Computed values

With RPA@r2SCAN, we obtain for RbBaP (F-43m) an E_form of -0.76 eV/atom.